formula	space group	theory	electronic density of states at the Fermi level N(EF) [per eV per atom]
Cu3Au6Ga2	P-1	r2SCAN	0.27
Zn2Al	I4/mmm	r2SCAN	0.28
NiRh4Pt4	I4/mmm	r2SCAN	1.12
Pr2Co6Al19	C2/m	r2SCAN	0.26
V4GaAl	P4/mmm	r2SCAN	1.05
FeCoIr2	I-4m2	r2SCAN	0.88
NaLi2Ru6O12	P-6	r2SCAN	0.32
ScMg2Au	F-43m	r2SCAN	0.42
PtCu2Sn4	R-3m	r2SCAN	0.35
Na2PaPuS4	P2/m	r2SCAN	0.32
Y2HfNiCu2Al3	Amm2	r2SCAN	0.67
ScNb2Ge2	P4/mbm	r2SCAN	0.39
YIn2Sn	P4/mmm	r2SCAN	0.42
ScPt2	Pnma	r2SCAN	0.34
LaZrAu2Ga2	P-6m2	r2SCAN	0.60
TiNb4Mo3	Pmmm	r2SCAN	0.94
La5Ag4Zn	P4/mmm	r2SCAN	0.77
Ca2CoIr	R3m	r2SCAN+rVV10	0.44
L12 Fe3Ge	-	r2SCAN	0.35
Y2ZnAl	Fm-3m	r2SCAN	0.56
La4RhZn	F-43m	r2SCAN	0.76
Cs2CaYbP2	P-4m2	r2SCAN+rVV10	0.34
Ca3HfNb3N8	R-3m	r2SCAN	0.16
Mn2NbGa	P4/mmm	r2SCAN	0.58
TiCu8Zn2	C2/m	r2SCAN	0.38
Ti2Ru3Ga	P-3m1	r2SCAN	0.53
Am2Pd2Zn	Immm	r2SCAN	0.62
Ti3Ru5P4	Pm	r2SCAN	0.52
Sc4CuAl12	Im-3m	r2SCAN	0.35
Zr6PTe2	P-62m	r2SCAN	1.10
PdSi4P4	P1	r2SCAN	0.044
La5Bi3Br	P6_3/mcm	r2SCAN+rVV10	0.54